Q: What does r2SCAN give for V12CrAl3 (Pmmm)?
A: The calculated density is 5.70 g/cm^3.

Task: estimate the r2SCAN result for Ta4Co3Ir3Al6 (C2).
Answer: calculated density 11.66 g/cm^3, average nearest-neighbor distance 2.666 Å, lattice parameter a 16.55 Å, lattice constant b 5.457 Å, c-axis length 5.473 Å and angle β between the conventional lattice vectors a and c 109.2 deg

Task: estimate the r²SCAN+U result for Fe5SiO8 (P21/c).
Answer: calculated density 4.89 g/cm^3 and formation energy ΔEcp relative to the most competing phases 19 meV/atom